Simulation summary

We ran HISS on MgHg$_{4}$STe$_{4}$ in Imm2, orthorhombic and found that its conduction-band effective mass is 0.06 m0.

We ran EAM (force field) on Fe3Pb in P63/mmc and found that its lowest zone-center optical phonon frequency (negative if imaginary) is 51.28 cm^-1.

When C10H8CdN6Se2 in P21/c is calculated with r2SCAN+rVV10, the formation energy is 0.06 eV/atom.

We ran r2SCAN shifted to the HSE06 gap on TaVO$_{5}$ in P4/n, tetragonal and found that its n$_{o}$(589 nm) is 2.32 and its c-axis refractive index at 589 nm is 2.24.

We ran r²SCAN on Ge$_{2}$TeSe in R$\bar{3}$m, rhombohedral and found that its average electronic contribution to the dielectric constant is 60.45.

When Rb$_{2}$PtS$_{2}$ in Cmc2$_{1}$, orthorhombic is calculated with r2SCAN+rVV10 shifted to the HSE06 gap, the refractive index n along [100] at λ = 589 nm is 2.70, the refractive index along the b axis at 589 nm is 2.13 and the c-axis refractive index at 589 nm is 2.22.

We ran r²SCAN on CaCu$_{2}$Zn$_{4}$ in I4/mmm, tetragonal and found that its plasma frequency ω$_{p}$ is 5.61 eV, its root-mean-square Fermi velocity is 7.73 ×10⁵ m/s, its electrical resistivity times electron MFP is 12.7 ×10⁻¹⁶ Ω m², its smallest principal plasma frequency is 5.56 eV, its largest intraband plasma frequency is 5.71 eV and its resistivity scaling figure of merit ρλ for the best axis is 12.6 ×10⁻¹⁶ Ω m².

We ran optPBE-vdW on Co$_{2}$ZnSi in P4/mmm, tetragonal (remark: doubtful: it includes the strain energy of another functional's geometry) and found that its formation energy is -0.28 eV/atom.

We ran r2SCAN+rVV10 with HSE06 band edges on S substituting for Cl (S$_{\mathrm{Cl}}$) in Mg$_{2}$BrCl$_{3}$ in R$\bar{3}$m, rhombohedral (growth conditions giving the lowest defect formation energy) and found that its formation energy (E$_{F}$ = E$_{g}$/2) is 1.05 eV.

We ran r2SCAN+rVV10 on Ba3PdSb2 in Pnma and found that its energy above hull (E$_{hull}$) is 0.0 meV/atom, its cohesive energy (E$_{coh}$) is 3.95 eV/atom, its ρ is 5.89 g/cm3 and its spin-orbit-corrected formation energy per atom is -1.168 eV/atom.

When La$_{2}$Pd$_{3}$PtAl$_{2}$ in P3m1, trigonal is calculated with r²SCAN, the bulk elastic modulus is 94 GPa.

We ran PBEsol on GaSc$_{4}$N$_{5}$ in I4/m, tetragonal and found that its lowest zone-center optical phonon frequency (negative if imaginary) is 105.1 cm^-1.

We ran r²SCAN on LaY$_{2}$Co$_{2}$ in C2/c, monoclinic and found that its site-averaged Co spin moment m$_{s}$ in atom-centred spheres is 1.13 μ_B.

When Cu$_{3}$(TeO$_{3}$)Cl$_{3}$ in P$\bar{1}$, triclinic is calculated with r²SCAN, the energy above hull (E$_{hull}$) is 0.0 meV/atom, the cohesive energy (E$_{coh}$) is 3.48 eV/atom, the ρ is 4.45 g/cm3 and the spin-orbit-corrected formation energy per atom is -0.835 eV/atom.

When HfZr$_{2}$Ni$_{4}$Sb$_{4}$ in I$\bar{4}$2m, tetragonal is calculated with r2SCAN shifted to the HSE06 gap, the n$_{o}$(589 nm) is 5.09 and the c-axis refractive index at 589 nm is 5.74.

When Ag2HgSiSe4 in I-42m is calculated with HSE06, the theoretical E$_{g}$ (direct) is 1.00 eV.